{"formula": "SrMnSeO6", "sg": "P312, trigonal", "case": "at a temperature of 300 K", "xc": "r2SCAN+U", "50% thermal conductivity accumulation frequency at 100 nm grain size [cm^-1]": 103, "90% thermal conductivity accumulation frequency at 100 nm grain size [cm^-1]": 353}
{"formula": "MgZnSeS", "sg": "P3m1, trigonal", "case": "at a temperature of 300 K", "xc": "r2SCAN", "50% thermal conductivity accumulation frequency at 100 nm grain size [cm^-1]": 77, "90% thermal conductivity accumulation frequency at 100 nm grain size [cm^-1]": 162}
{"formula": "AGGS", "sg": "I-4, tetragonal", "case": "at a temperature of 300 K", "xc": "r2SCAN", "50% thermal conductivity accumulation frequency at 100 nm grain size [cm^-1]": 43, "90% thermal conductivity accumulation frequency at 100 nm grain size [cm^-1]": 104}
{"formula": "BaGdCuSe3", "sg": "Cmcm, orthorhombic", "case": "at a temperature of 300 K", "xc": "r2SCAN+rVV10", "50% thermal conductivity accumulation frequency at 100 nm grain size [cm^-1]": 47, "90% thermal conductivity accumulation frequency at 100 nm grain size [cm^-1]": 114}
{"formula": "TiAl3-type Pd3In", "sg": "I4/mmm, tetragonal", "case": "at a temperature of 300 K", "xc": "r2SCAN", "50% thermal conductivity accumulation frequency at 100 nm grain size [cm^-1]": 99, "90% thermal conductivity accumulation frequency at 100 nm grain size [cm^-1]": 151}
{"formula": "Cd3BeO4", "sg": "Pmn21, orthorhombic", "case": "at a temperature of 600 K", "xc": "r2SCAN", "50% thermal conductivity accumulation frequency at 100 nm grain size [cm^-1]": 53, "90% thermal conductivity accumulation frequency at 100 nm grain size [cm^-1]": 131}
{"formula": "Ag2Mn(BO3)2", "sg": "R-3", "case": "at 300 K", "xc": "r2SCAN+U", "50% thermal conductivity accumulation frequency at 100 nm grain size [cm^-1]": 86, "90% thermal conductivity accumulation frequency at 100 nm grain size [cm^-1]": 366}
{"formula": "MgIn2(BO3)2", "sg": "P-1, triclinic", "case": "at a temperature of 600 K", "xc": "r2SCAN", "50% thermal conductivity accumulation frequency at 100 nm grain size [cm^-1]": 70, "90% thermal conductivity accumulation frequency at 100 nm grain size [cm^-1]": 259}
{"formula": "CsGa3S5", "sg": "P21/c, monoclinic", "case": "at a temperature of 600 K", "xc": "r2SCAN+rVV10", "50% thermal conductivity accumulation frequency at 100 nm grain size [cm^-1]": 30, "90% thermal conductivity accumulation frequency at 100 nm grain size [cm^-1]": 146}
{"formula": "SrCa3Se4", "sg": "P4/mmm", "case": "at 300 K", "xc": "r2SCAN+rVV10", "50% thermal conductivity accumulation frequency at 100 nm grain size [cm^-1]": 90, "90% thermal conductivity accumulation frequency at 100 nm grain size [cm^-1]": 136}